Calculations on SnPtSe4 (tin platinum selenide) (Imma) with MGGAC yield a hole effective mass m_h* harmonically averaged over directions of 0.609 m₀. With r²SCAN+rVV10 shifted to the HSE06 gap, we obtain for FrAuSiS3 (C2/m) a 589 nm refractive index along an indicatrix axis inclined at 3° to a of 2.09, a b-axis refractive index at 589 nm of 2.20 and a n(589 nm) nearly ⊥ ab of 2.35. With a search for hops corrected in HSE06 (with a learned potential, which alone relaxed some or all structures), we obtain for Mn3WO6 (R-3) a HSE06 diffusion barrier for interstitial copper along the most favourable path of 0.442 eV. Calculations on S24AsI3 (R3m) with r²SCAN+rVV10 yield a bulk modulus B_0 of 12 GPa. Calculations on a (112) slab of Ni9Pt intermetallic (I4/mmm) with r2SCAN meta-GGA yield a surface energy σ of 1.8 J/m^2. With r2SCAN meta-GGA, we obtain for La3Ga5SnO14 (P321) (remark: signs depend on the cell's orientation) a NLO coefficient d11 of -2.30 pm/V. Calculations on K3Ga3As4 (potassium gallium arsenide) (Pnna) with r²SCAN+rVV10 yield a mean Bader atomic volume of potassium of 22.4 Å³, a mean Bader atomic volume of gallium of 16.6 Å³ and a mean Bader atomic volume of arsenic of 36.0 Å³. With r2SCAN meta-GGA, we obtain for Sr2CaUN4 (strontium calcium uranium nitride) (P2/m) a m*_DOS (electrons) of 7.8 m₀, a 300 K effective density of conduction-band states N_C of 5.5e+20 per cm³, an energy distance from the lowest conduction band to the next of 0.09 eV, a m_h of 1.2 m₀, a density of states effective mass of holes of 1.3 m₀ and a valence-band effective DOS at room temperature of 3.6e+19 per cm³. Calculations on Al2NP (Pmc21) (uniaxial strain ∥ [010]: -4.5%) with WC yield a volume per atom of 15 Å³/atom. Calculations on KBaSb (potassium barium antimonide) (P-62m) with HSE06 hybrid DFT yield a calculated energy gap of 1.2 eV. Calculations on TaVO4 (P21/c) (at 300 K) with r²SCAN+U yield a κ_L along a in a single 100 nm grain of 6.6 W/m·K, a κ_L along b in a single 100 nm grain of 8.1 W/m·K and a single-grain lattice thermal conductivity κ_l (c axis, 100 nm grain) of 11 W/m·K. With r2SCAN meta-GGA, we obtain for ScHf2Ir4Zn intermetallic (R-3m) a (ρλ)_max (worst transport axis) of 15.8 ×10⁻¹⁶ Ω m² and a spin polarization of the current of 78 %. With r2SCAN meta-GGA, we obtain for TbPaMoO6 (terbium protactinium molybdenum oxide) (P42nm) a Mo spin moment magnitude (with SOC, without 4f moments) of 1.03 μB and a total spin magnetization (SOC included, 4f moments excluded) of 1.99 μB per formula unit. Calculations on ScAgHfSe4 (scandium silver hafnium selenide) (Imma) with r2SCAN meta-GGA yield a volume per atom of 25 Å³/atom. With DFT (PBEsol), we obtain for ordered K0.5NaRb0.5AgBi (Pm) a formation enthalpy of -0.2 eV per atom. With r²SCAN with spin–orbit coupling, we obtain for Mo8Fe intermetallic (I4/mmm) a magnetocrystalline anisotropy constant of 0.75 MJ/m³ and an anisotropy energy E_ani of 0.64 meV per magnetic atom.